{"compound": "Nd4Re2O11", "space_group": "P42/n", "method": "r2SCAN", "DOS effective mass md* of the conduction band [m_0]": 13, "effective density of states in the conduction band at 300 K [per cm³]": 1.2e+21, "energy offset of the second conduction band from the first [eV]": 0.00, "effective mass (holes) [m_0]": 13, "mh* (DOS) [m_0]": 11, "Nv at 300 K [per cm³]": 8.9e+20}
{"compound": "cubic LuUF6", "space_group": "Fm-3m", "method": "r2SCAN+U", "DOS effective mass md* of the conduction band [m_0]": 0.39, "effective density of states in the conduction band at 300 K [per cm³]": 6.2e+18, "CB1–CB2 separation within the CBM spin channel [eV]": 1.38, "separation between the spin-up and spin-down conduction band minima [eV]": 0.13, "mh* (DOS) [m_0]": 47, "Nv at 300 K [per cm³]": 8.2e+21}
{"compound": "perovskite potassium magnesium trifluoride", "method": "r2SCAN", "DOS effective mass md* of the conduction band [m_0]": 0.52, "effective density of states in the conduction band at 300 K [per cm³]": 9.4e+18, "energy offset of the second conduction band from the first [eV]": 2.52, "effective mass (holes) [m_0]": 3.8, "mh* (DOS) [m_0]": 13, "Nv at 300 K [per cm³]": 1.2e+21}
{"compound": "Na2PbP2O7", "space_group": "P-1", "method": "r2SCAN", "DOS effective mass md* of the conduction band [m_0]": 1.6, "effective density of states in the conduction band at 300 K [per cm³]": 4.9e+19, "energy offset of the second conduction band from the first [eV]": 0.40, "effective mass (holes) [m_0]": 4.4, "mh* (DOS) [m_0]": 6.2, "Nv at 300 K [per cm³]": 3.9e+20}
{"compound": "YBi2ScO6", "space_group": "R3", "method": "r2SCAN", "DOS effective mass md* of the conduction band [m_0]": 1.7, "effective density of states in the conduction band at 300 K [per cm³]": 5.3e+19, "energy offset of the second conduction band from the first [eV]": 0.70, "effective mass (holes) [m_0]": 4.8, "mh* (DOS) [m_0]": 5.6, "Nv at 300 K [per cm³]": 3.3e+20}
{"compound": "Tl2GeBr4", "space_group": "C2/m", "method": "r2SCAN+rVV10", "DOS effective mass md* of the conduction band [m_0]": 0.32, "effective density of states in the conduction band at 300 K [per cm³]": 4.5e+18, "energy offset of the second conduction band from the first [eV]": 1.04, "effective mass (holes) [m_0]": 0.51, "mh* (DOS) [m_0]": 0.75, "Nv at 300 K [per cm³]": 1.6e+19}
{"compound": "monoclinic SrDyF5", "space_group": "C2/c", "method": "r2SCAN", "DOS effective mass md* of the conduction band [m_0]": 0.78, "effective density of states in the conduction band at 300 K [per cm³]": 1.7e+19, "energy offset of the second conduction band from the first [eV]": 0.48, "effective mass (holes) [m_0]": 4.3, "mh* (DOS) [m_0]": 3.9, "Nv at 300 K [per cm³]": 1.9e+20}
{"compound": "monoclinic AgHfCl6", "space_group": "C2/m", "method": "r2SCAN+rVV10", "DOS effective mass md* of the conduction band [m_0]": 10, "effective density of states in the conduction band at 300 K [per cm³]": 8.2e+20, "CB1–CB2 separation within the CBM spin channel [eV]": 3.04, "effective mass (holes) [m_0]": 5.2, "mh* (DOS) [m_0]": 7.1, "Nv at 300 K [per cm³]": 4.7e+20}
{"compound": "hexagonal WMoSe3S", "space_group": "P-6m2", "method": "r2SCAN+rVV10", "DOS effective mass md* of the conduction band [m_0]": 0.95, "effective density of states in the conduction band at 300 K [per cm³]": 2.3e+19, "energy offset of the second conduction band from the first [eV]": 0.60, "effective mass (holes) [m_0]": 0.92, "mh* (DOS) [m_0]": 0.87, "Nv at 300 K [per cm³]": 2e+19}
{"compound": "orthorhombic Rb2Hg3Te4", "space_group": "Pbcn", "method": "r2SCAN+rVV10", "DOS effective mass md* of the conduction band [m_0]": 0.19, "effective density of states in the conduction band at 300 K [per cm³]": 2.1e+18, "energy offset of the second conduction band from the first [eV]": 0.20, "effective mass (holes) [m_0]": 2.1, "mh* (DOS) [m_0]": 1.8, "Nv at 300 K [per cm³]": 6.3e+19}
{"compound": "triclinic Li3V2(HPO4)2(PO4)2", "space_group": "P1", "method": "r2SCAN+U", "DOS effective mass md* of the conduction band [m_0]": 7.1, "effective density of states in the conduction band at 300 K [per cm³]": 4.8e+20, "CB1–CB2 separation within the CBM spin channel [eV]": 0.12, "separation between the spin-up and spin-down conduction band minima [eV]": 0.91, "effective mass (holes) [m_0]": 16, "mh* (DOS) [m_0]": 7.6}
{"compound": "tetragonal NaBaIF2", "space_group": "P4mm", "method": "r2SCAN+rVV10", "DOS effective mass md* of the conduction band [m_0]": 0.43, "effective density of states in the conduction band at 300 K [per cm³]": 7.2e+18, "energy offset of the second conduction band from the first [eV]": 0.77, "effective mass (holes) [m_0]": 1.6, "mh* (DOS) [m_0]": 14, "Nv at 300 K [per cm³]": 1.3e+21}
{"compound": "orthorhombic Rb2LiYSb2", "space_group": "Ibam", "method": "r2SCAN+rVV10", "DOS effective mass md* of the conduction band [m_0]": 2.5, "effective density of states in the conduction band at 300 K [per cm³]": 1e+20, "energy offset of the second conduction band from the first [eV]": 0.24, "effective mass (holes) [m_0]": 0.81, "mh* (DOS) [m_0]": 1.5, "Nv at 300 K [per cm³]": 4.4e+19}
{"compound": "orthorhombic Ba4MnGa2S6F4", "space_group": "Cmce", "method": "r2SCAN", "DOS effective mass md* of the conduction band [m_0]": 5.6, "effective density of states in the conduction band at 300 K [per cm³]": 3.3e+20, "CB1–CB2 separation within the CBM spin channel [eV]": 0.00, "mh* (DOS) [m_0]": 13, "Nv at 300 K [per cm³]": 1.2e+21, "splitting between the top valence band and the next same-spin band [eV]": 0.00}
{"compound": "tetragonal Cs2NbI2Cl4", "space_group": "I4/mmm", "method": "r2SCAN+rVV10", "DOS effective mass md* of the conduction band [m_0]": 1.4, "effective density of states in the conduction band at 300 K [per cm³]": 4.3e+19, "CB1–CB2 separation within the CBM spin channel [eV]": 0.14, "separation between the spin-up and spin-down conduction band minima [eV]": 0.46, "effective mass (holes) [m_0]": 1.6, "mh* (DOS) [m_0]": 0.95}
{"compound": "trigonal LiAcSbH", "space_group": "P3m1", "method": "r2SCAN", "DOS effective mass md* of the conduction band [m_0]": 0.35, "effective density of states in the conduction band at 300 K [per cm³]": 5.1e+18, "energy offset of the second conduction band from the first [eV]": 1.59, "effective mass (holes) [m_0]": 1.4, "mh* (DOS) [m_0]": 1.4, "Nv at 300 K [per cm³]": 4.2e+19}
{"compound": "monoclinic CuZnCoF6", "space_group": "C2/c", "method": "r2SCAN+U", "DOS effective mass md* of the conduction band [m_0]": 12, "effective density of states in the conduction band at 300 K [per cm³]": 1.1e+21, "CB1–CB2 separation within the CBM spin channel [eV]": 0.00, "effective mass (holes) [m_0]": 20, "mh* (DOS) [m_0]": 15, "Nv at 300 K [per cm³]": 1.5e+21}
{"compound": "triclinic CaLaMnSnO6", "space_group": "P1", "method": "r2SCAN+U", "DOS effective mass md* of the conduction band [m_0]": 1.8, "effective density of states in the conduction band at 300 K [per cm³]": 5.8e+19, "CB1–CB2 separation within the CBM spin channel [eV]": 0.61, "separation between the spin-up and spin-down conduction band minima [eV]": 1.53, "effective mass (holes) [m_0]": 1.2, "mh* (DOS) [m_0]": 0.92}
{"compound": "K2GdF5", "space_group": "Pnma", "method": "r2SCAN", "DOS effective mass md* of the conduction band [m_0]": 48, "effective density of states in the conduction band at 300 K [per cm³]": 8.3e+21, "CB1–CB2 separation within the CBM spin channel [eV]": 0.00, "mh* (DOS) [m_0]": 28, "Nv at 300 K [per cm³]": 3.7e+21, "splitting between the top valence band and the next same-spin band [eV]": 0.00}
{"compound": "tetragonal Cu2CdI4", "space_group": "P-42m", "method": "r2SCAN+rVV10", "DOS effective mass md* of the conduction band [m_0]": 0.24, "effective density of states in the conduction band at 300 K [per cm³]": 3e+18, "energy offset of the second conduction band from the first [eV]": 1.35, "effective mass (holes) [m_0]": 1.3, "mh* (DOS) [m_0]": 3.2, "Nv at 300 K [per cm³]": 1.5e+20}
{"compound": "monoclinic HgSbI", "space_group": "C2/m", "method": "r2SCAN+rVV10", "DOS effective mass md* of the conduction band [m_0]": 1.7, "effective density of states in the conduction band at 300 K [per cm³]": 5.8e+19, "energy offset of the second conduction band from the first [eV]": 0.42, "effective mass (holes) [m_0]": 0.41, "mh* (DOS) [m_0]": 0.77, "Nv at 300 K [per cm³]": 1.7e+19}
{"compound": "triclinic C14H14ClNO2S", "space_group": "P-1", "method": "r2SCAN+rVV10", "DOS effective mass md* of the conduction band [m_0]": 3.1, "effective density of states in the conduction band at 300 K [per cm³]": 1.4e+20, "energy offset of the second conduction band from the first [eV]": 0.11, "effective mass (holes) [m_0]": 11, "mh* (DOS) [m_0]": 7.0, "Nv at 300 K [per cm³]": 4.7e+20}
{"compound": "orthorhombic Mg2NiO4", "space_group": "Imma", "method": "r2SCAN+U", "DOS effective mass md* of the conduction band [m_0]": 2.7, "effective density of states in the conduction band at 300 K [per cm³]": 1.1e+20, "energy offset of the second conduction band from the first [eV]": 0.00, "effective mass (holes) [m_0]": 2.4, "mh* (DOS) [m_0]": 4.8, "Nv at 300 K [per cm³]": 2.6e+20}
{"compound": "cubic Fr2LiSbBr6", "space_group": "Fm-3m", "method": "r2SCAN+rVV10", "DOS effective mass md* of the conduction band [m_0]": 1.4, "effective density of states in the conduction band at 300 K [per cm³]": 4.2e+19, "energy offset of the second conduction band from the first [eV]": 0.91, "effective mass (holes) [m_0]": 1.2, "mh* (DOS) [m_0]": 5.0, "Nv at 300 K [per cm³]": 2.8e+20}
{"compound": "triclinic C3H15Mo3N3S4", "space_group": "P-1", "method": "r2SCAN+rVV10", "DOS effective mass md* of the conduction band [m_0]": 7.2, "effective density of states in the conduction band at 300 K [per cm³]": 4.9e+20, "energy offset of the second conduction band from the first [eV]": 0.01, "effective mass (holes) [m_0]": 15, "mh* (DOS) [m_0]": 8.3, "Nv at 300 K [per cm³]": 6e+20}
{"compound": "grattarolaite (Fe3O3(PO4))", "space_group": "R3m", "method": "r2SCAN+U", "DOS effective mass md* of the conduction band [m_0]": 21, "effective density of states in the conduction band at 300 K [per cm³]": 2.5e+21, "CB1–CB2 separation within the CBM spin channel [eV]": 0.00, "effective mass (holes) [m_0]": 2.6, "mh* (DOS) [m_0]": 5.2, "Nv at 300 K [per cm³]": 2.9e+20}
{"compound": "triclinic C16H15NO3", "space_group": "P-1", "method": "r2SCAN+rVV10", "DOS effective mass md* of the conduction band [m_0]": 11, "effective density of states in the conduction band at 300 K [per cm³]": 9.4e+20, "energy offset of the second conduction band from the first [eV]": 0.00, "effective mass (holes) [m_0]": 36, "mh* (DOS) [m_0]": 13, "Nv at 300 K [per cm³]": 1.2e+21}
{"compound": "orthorhombic Eu2TiO5", "method": "r2SCAN", "DOS effective mass md* of the conduction band [m_0]": 10, "effective density of states in the conduction band at 300 K [per cm³]": 8.4e+20, "CB1–CB2 separation within the CBM spin channel [eV]": 0.00, "separation between the spin-up and spin-down conduction band minima [eV]": 2.73, "effective mass (holes) [m_0]": 6.0, "mh* (DOS) [m_0]": 4.6}
{"compound": "orthorhombic RaSi6ON8", "space_group": "Imm2", "method": "r2SCAN", "DOS effective mass md* of the conduction band [m_0]": 1.3, "effective density of states in the conduction band at 300 K [per cm³]": 3.6e+19, "energy offset of the second conduction band from the first [eV]": 0.43, "effective mass (holes) [m_0]": 2.5, "mh* (DOS) [m_0]": 2.8, "Nv at 300 K [per cm³]": 1.1e+20}
{"compound": "orthorhombic SrCaHf2O6", "space_group": "Pmc21", "method": "r2SCAN", "DOS effective mass md* of the conduction band [m_0]": 0.83, "effective density of states in the conduction band at 300 K [per cm³]": 1.9e+19, "energy offset of the second conduction band from the first [eV]": 0.10, "effective mass (holes) [m_0]": 3.5, "mh* (DOS) [m_0]": 5.5, "Nv at 300 K [per cm³]": 3.2e+20}
{"compound": "hexagonal KZnP", "space_group": "P-6m2", "method": "r2SCAN+rVV10", "DOS effective mass md* of the conduction band [m_0]": 1.4, "effective density of states in the conduction band at 300 K [per cm³]": 4.1e+19, "energy offset of the second conduction band from the first [eV]": 1.41, "effective mass (holes) [m_0]": 0.45, "mh* (DOS) [m_0]": 1.4, "Nv at 300 K [per cm³]": 4e+19}
{"compound": "AgCoS2", "space_group": "R3m", "method": "r2SCAN", "DOS effective mass md* of the conduction band [m_0]": 1.6, "effective density of states in the conduction band at 300 K [per cm³]": 5e+19, "energy offset of the second conduction band from the first [eV]": 1.28, "effective mass (holes) [m_0]": 2.2, "mh* (DOS) [m_0]": 6.3, "Nv at 300 K [per cm³]": 4e+20}